DFT results

With r2SCAN, we obtain for CaAuGaAl2 (I4mm) a number of 3p electrons per aluminum atom in filled states of 2.3 and an occupied Al 3p band center relative to the Fermi level of -3.61 eV.
With r2SCAN, we obtain for RhPt8 (I4/mmm) a number of 4d electrons per rhodium atom in filled states of 8.1, an occupied Rh 4d band center relative to the Fermi level of -2.81 eV, a number of 5d electrons per platinum atom in filled states of 8.9 and an occupied Pt 5d band center relative to the Fermi level of -3.48 eV.
With r2SCAN, we obtain for monoclinic Ge₄Sc₂Ti₃ (No. 14) a number of 3d electrons per scandium atom in filled states of 1.9, an occupied Sc 3d band center relative to the Fermi level of -1.89 eV, a number of 3d electrons per titanium atom in filled states of 2.9, an occupied Ti 3d band center relative to the Fermi level of -1.64 eV, a number of 4s electrons per germanium atom in filled states of 1.4 and an occupied Ge 4s band center relative to the Fermi level of -8.97 eV.
Calculations on monoclinic AsI₃Zn₃ (No. 6) with r2SCAN+rVV10 yield a number of 3d electrons per zinc atom in filled states of 10, a normalized first moment of the occupied Zn 3d projected density of states about the VBM of -6.72 eV, a number of 4s electrons per arsenic atom in filled states of 1.8, a normalized first moment of the occupied As 4s projected density of states about the VBM of -10.33 eV, a number of 4p electrons per arsenic atom in filled states of 4.6 and a normalized first moment of the occupied As 4p projected density of states about the VBM of -1.86 eV.
Calculations on orthorhombic La₅Mg₆Sc (No. 65) with r2SCAN yield a number of 5d electrons per lanthanum atom in filled states of 2.8, an occupied La 5d band center relative to the Fermi level of -1.10 eV, a number of 4f electrons per lanthanum atom in filled states of 0.1, an occupied La 4f band center relative to the Fermi level of -0.60 eV, a number of 3d electrons per scandium atom in filled states of 1.8 and an occupied Sc 3d band center relative to the Fermi level of -0.79 eV.
With r2SCAN+rVV10, we obtain for monoclinic C₁₀H₂₂Cl₄Se₂Sn (No. 15) a number of 5s electrons per tin atom in filled states of 1.1, a normalized first moment of the occupied Sn 5s projected density of states about the VBM of -7.48 eV, a number of 5p electrons per tin atom in filled states of 1.9, a number of 2p electrons per carbon atom in filled states of 3.3, a number of 1s electrons per hydrogen atom in filled states of 0.7 and a normalized first moment of the occupied H 1s projected density of states about the VBM of -4.21 eV.
Calculations on rhombohedral Al₃Co₃Si (No. 166) with r2SCAN yield a number of 3d electrons per cobalt atom in filled states of 8.1, an occupied Co 3d band center relative to the Fermi level of -2.12 eV, a number of 3p electrons per aluminum atom in filled states of 2.2, an occupied Al 3p band center relative to the Fermi level of -4.38 eV, a number of 3p electrons per silicon atom in filled states of 2.9 and an occupied Si 3p band center relative to the Fermi level of -4.64 eV.
Calculations on orthorhombic BNpOP (No. 26) with r2SCAN yield a number of 3p electrons per phosphorus atom in filled states of 3.5, an occupied P 3p band center relative to the Fermi level of -3.80 eV, a number of 2p electrons per oxygen atom in filled states of 4.7 and an occupied O 2p band center relative to the Fermi level of -6.31 eV.
With r2SCAN+U, we obtain for monoclinic BiCoO₅Zn (No. 14) a number of 6s electrons per bismuth atom in filled states of 1.0, a normalized first moment of the occupied Bi 6s projected density of states about the VBM of -9.19 eV, a number of 6p electrons per bismuth atom in filled states of 1.1, a normalized first moment of the occupied Bi 6p projected density of states about the VBM of -4.29 eV, a number of 3d electrons per zinc atom in filled states of 9.9 and a normalized first moment of the occupied Zn 3d projected density of states about the VBM of -4.34 eV.
Calculations on triclinic C₃₀H₂₄Mo₄N₆Ni₂O₁₄ (No. 2) with r2SCAN+rVV10 yield a number of 4d electrons per molybdenum atom in filled states of 3.5, a normalized first moment of the occupied Mo 4d projected density of states about the VBM of -4.88 eV, a number of 2p electrons per carbon atom in filled states of 2.7, a normalized first moment of the occupied C 2p projected density of states about the VBM of -5.38 eV, a number of 2p electrons per oxygen atom in filled states of 4.8 and a normalized first moment of the occupied O 2p projected density of states about the VBM of -3.32 eV.
Calculations on hexagonal Gd₃In₃Pt₂ (No. 189) with r2SCAN yield a number of 5s electrons per indium atom in filled states of 1.1, an occupied In 5s band center relative to the Fermi level of -5.58 eV, a number of 5p electrons per indium atom in filled states of 2.1 and an occupied In 5p band center relative to the Fermi level of -2.37 eV.
Calculations on Mg2Ni(SeO3)2Cl2 (C2/m) with r2SCAN+U yield a number of 3d electrons per nickel atom in filled states of 8.2, a normalized first moment of the occupied Ni 3d projected density of states about the VBM of -2.83 eV, a number of 4p electrons per selenium atom in filled states of 2.1, a normalized first moment of the occupied Se 4p projected density of states about the VBM of -5.02 eV, a number of 3p electrons per chlorine atom in filled states of 5.7 and a normalized first moment of the occupied Cl 3p projected density of states about the VBM of -1.50 eV.
Calculations on Sr3In2(SeO3)6 (R-3c) with r2SCAN yield a number of 2p electrons per oxygen atom in filled states of 4.9 and a normalized first moment of the occupied O 2p projected density of states about the VBM of -2.42 eV.
With r2SCAN+U, we obtain for monoclinic CaCrLaMoO₆ (No. 7) a number of 4d electrons per molybdenum atom in filled states of 3.8, a normalized first moment of the occupied Mo 4d projected density of states about the VBM of -4.10 eV, a number of 2p electrons per oxygen atom in filled states of 5.0 and a normalized first moment of the occupied O 2p projected density of states about the VBM of -3.89 eV.
With r2SCAN+U, we obtain for triclinic Ca₂HLiMn₂O₁₅Si₅ (No. 2) a number of 3d electrons per manganese atom in filled states of 5.2, a normalized first moment of the occupied Mn 3d projected density of states about the VBM of -2.07 eV, a number of 1s electrons per hydrogen atom in filled states of 0.4, a normalized first moment of the occupied H 1s projected density of states about the VBM of -8.34 eV, a number of 3p electrons per silicon atom in filled states of 0.9 and a normalized first moment of the occupied Si 3p projected density of states about the VBM of -5.96 eV.
Calculations on tetragonal BiPd₁₅Sn₄ (No. 123) with r2SCAN yield a number of 4d electrons per palladium atom in filled states of 9.4, an occupied Pd 4d band center relative to the Fermi level of -3.00 eV, a number of 5s electrons per tin atom in filled states of 1.4, an occupied Sn 5s band center relative to the Fermi level of -7.82 eV, a number of 5p electrons per tin atom in filled states of 2.4 and an occupied Sn 5p band center relative to the Fermi level of -4.50 eV.
With r2SCAN, we obtain for orthorhombic GaPdZr₂ (No. 38) a number of 4p electrons per gallium atom in filled states of 2.5 and an occupied Ga 4p band center relative to the Fermi level of -2.42 eV.
Calculations on orthorhombic Ga₄IrSr (No. 51) with r2SCAN yield a number of 5d electrons per iridium atom in filled states of 8.1, an occupied Ir 5d band center relative to the Fermi level of -3.21 eV, a number of 4s electrons per gallium atom in filled states of 1.2, an occupied Ga 4s band center relative to the Fermi level of -6.26 eV, a number of 4p electrons per gallium atom in filled states of 2.2 and an occupied Ga 4p band center relative to the Fermi level of -3.26 eV.
With r2SCAN, we obtain for Hf2NiSn (P21/m) a number of 5p electrons per tin atom in filled states of 3.2 and an occupied Sn 5p band center relative to the Fermi level of -2.99 eV.
With r2SCAN+rVV10, we obtain for monoclinic AsBaGa₂ (No. 8) a number of 5p electrons per barium atom in filled states of 5.9, an occupied Ba 5p band center relative to the Fermi level of -13.94 eV, a number of 4s electrons per gallium atom in filled states of 1.2, an occupied Ga 4s band center relative to the Fermi level of -6.40 eV, a number of 4p electrons per gallium atom in filled states of 2.2 and a number of 4s electrons per arsenic atom in filled states of 1.6.
With r2SCAN, we obtain for orthorhombic Cm(SO₄)F (No. 62) a number of 2p electrons per oxygen atom in filled states of 4.8, a normalized first moment of the occupied O 2p projected density of states about the VBM of -3.27 eV, a number of 2p electrons per fluorine atom in filled states of 5.5 and a normalized first moment of the occupied F 2p projected density of states about the VBM of -2.81 eV.
Calculations on rhombohedral Br₁₂Cs₄MnSb₂ (No. 166) with r2SCAN+U+rVV10 yield a number of 5p electrons per cesium atom in filled states of 6.0, a normalized first moment of the occupied Cs 5p projected density of states about the VBM of -7.59 eV, a number of 3d electrons per manganese atom in filled states of 5.2, a normalized first moment of the occupied Mn 3d projected density of states about the VBM of -3.66 eV, a number of 5s electrons per antimony atom in filled states of 1.9 and a normalized first moment of the occupied Sb 5s projected density of states about the VBM of -7.87 eV.
With r2SCAN+rVV10, we obtain for BaMo6Te6 (P-6) a number of 5p electrons per barium atom in filled states of 6.0, an occupied Ba 5p band center relative to the Fermi level of -14.45 eV, a number of 4d electrons per molybdenum atom in filled states of 5.2, an occupied Mo 4d band center relative to the Fermi level of -3.08 eV, a number of 5s electrons per tellurium atom in filled states of 1.8 and an occupied Te 5s band center relative to the Fermi level of -11.96 eV.
Calculations on triclinic Ag₂Br₈KSb (No. 2) with r2SCAN+rVV10 yield a number of 5p electrons per antimony atom in filled states of 2.3, a number of 4p electrons per bromine atom in filled states of 5.4 and an occupied Br 4p band center relative to the Fermi level of -2.46 eV.
With r2SCAN, we obtain for orthorhombic Cu₅Sn (No. 65) a number of 3d electrons per copper atom in filled states of 9.8, an occupied Cu 3d band center relative to the Fermi level of -3.23 eV, a number of 5s electrons per tin atom in filled states of 1.5, an occupied Sn 5s band center relative to the Fermi level of -8.15 eV, a number of 5p electrons per tin atom in filled states of 3.3 and an occupied Sn 5p band center relative to the Fermi level of -4.26 eV.
With r2SCAN+rVV10, we obtain for orthorhombic BeCs₂S₄Si (No. 70) a number of 5p electrons per cesium atom in filled states of 6.0, a normalized first moment of the occupied Cs 5p projected density of states about the VBM of -7.71 eV, a number of 3p electrons per silicon atom in filled states of 2.2, a number of 3p electrons per sulfur atom in filled states of 4.8 and a normalized first moment of the occupied S 3p projected density of states about the VBM of -1.96 eV.
Calculations on triclinic C₂₄H₃₂Cl₄N₈O₂Pt (No. 2) with r2SCAN+rVV10 yield a number of 2p electrons per carbon atom in filled states of 2.8, a normalized first moment of the occupied C 2p projected density of states about the VBM of -4.74 eV, a number of 2p electrons per oxygen atom in filled states of 4.0, a normalized first moment of the occupied O 2p projected density of states about the VBM of -5.63 eV, a number of 3p electrons per chlorine atom in filled states of 5.4 and a normalized first moment of the occupied Cl 3p projected density of states about the VBM of -2.00 eV.
With r2SCAN, we obtain for hexagonal BaCaSi (No. 189) a number of 5p electrons per barium atom in filled states of 6.0, an occupied Ba 5p band center relative to the Fermi level of -13.99 eV, a number of 3p electrons per silicon atom in filled states of 4.4 and an occupied Si 3p band center relative to the Fermi level of -1.29 eV.
Calculations on cubic AsF₆Fr₂Rb (No. 225) with r2SCAN yield a number of 2p electrons per fluorine atom in filled states of 5.7 and a normalized first moment of the occupied F 2p projected density of states about the VBM of -3.54 eV.
Calculations on triclinic Br₆CeCuRb (No. 2) with r2SCAN+rVV10 yield a number of 4p electrons per rubidium atom in filled states of 6.0, an occupied Rb 4p band center relative to the Fermi level of -10.44 eV, a number of 5d electrons per cerium atom in filled states of 1.8, a number of 4f electrons per cerium atom in filled states of 1.1, an occupied Ce 4f band center relative to the Fermi level of -0.65 eV and a number of 3d electrons per copper atom in filled states of 9.5.
With r2SCAN, we obtain for AgCu2SbSe4 (I-42m) a number of 4d electrons per silver atom in filled states of 9.8, an occupied Ag 4d band center relative to the Fermi level of -3.86 eV, a number of 3d electrons per copper atom in filled states of 9.7, an occupied Cu 3d band center relative to the Fermi level of -2.18 eV, a number of 5s electrons per antimony atom in filled states of 1.6 and an occupied Sb 5s band center relative to the Fermi level of -10.71 eV.
With r2SCAN, we obtain for monoclinic Ac₂LaO₆Y (No. 14) a number of 6d electrons per actinium atom in filled states of 1.1, a normalized first moment of the occupied Ac 6d projected density of states about the VBM of -1.68 eV, a number of 5f electrons per actinium atom in filled states of 0.4, a normalized first moment of the occupied Ac 5f projected density of states about the VBM of -1.16 eV, a number of 2p electrons per oxygen atom in filled states of 4.8 and a normalized first moment of the occupied O 2p projected density of states about the VBM of -1.21 eV.